crystal & symmetry & method & result \\
\hline
Bi$_{2}$Mg$_{2}$Ba$_{2}$O & I4/mmm, No. 139 & r2SCAN+rVV10 & cell volume 391.7 Å³; number of formula units Z 2 \\
Al$_{2}$RhFe & P$\bar{3}$m1, No. 164 & r2SCAN & unit-cell volume (8 atoms) 114.2 Å³ \\